wakefieldite (YVO4), (001)-oriented surface / r²SCAN+rVV10 / VBM depth below vacuum (semi-local functional): 8.09 eV / CBM depth below vacuum (semi-local functional): 4.76 eV
Ti6WO15 (P21/m), (001) surface / r²SCAN+rVV10 / VBM depth below vacuum (semi-local functional): 9.09 eV / CBM depth below vacuum (semi-local functional): 7.32 eV
NaAcOTe (P4/nmm), (001)-oriented surface / r²SCAN+rVV10 / VBM depth below vacuum (semi-local functional): 3.74 eV / CBM depth below vacuum (semi-local functional): 0.94 eV
HgGa4As4Se (Cm), (510)-oriented surface / r²SCAN+rVV10 / VBM depth below vacuum (semi-local functional): 5.20 eV / CBM depth below vacuum (semi-local functional): 4.41 eV